Simulation summary

* LaYAuSi3 in Fmmm: r²SCAN bulk modulus 103 GPa
* aluminum vanadium molybdenum oxide AlVMoO6 in P42nm: r²SCAN+U energy above hull 21 meV/atom, density 5.01 g/cm³